Calculated properties

| Formula | Space group | System | Method | Result |
|---|---|---|---|---|
| La3YO6 | Ia-3 | gap: HSE06, wavelength: 589, thickness: 500 | r2SCAN with independent particles and HSE06's gap | variation of the optical absorption onset with polarisation 0.00 eV; linear absorption coefficient at a wavelength of 589 nm 0.00 per μm; photovoltaic efficiency limit for an absorber thickness of 500 nm 0.0 %; ion-clamped dielectric constant within the independent-particle approximation (IPA) 3.74; Abbe no. 37.8 |
| ZnMnFe4O8 | F-43m | - | r2SCAN+U with independent particles and r2SCAN+U's gap | variation of the optical absorption onset with polarisation 0.00 eV; ion-clamped dielectric constant within the independent-particle approximation (IPA) 5.48; linear absorption coefficient at a wavelength of 589 nm 4.30 per μm; photovoltaic efficiency limit for an absorber thickness of 50 nm 8.9 % |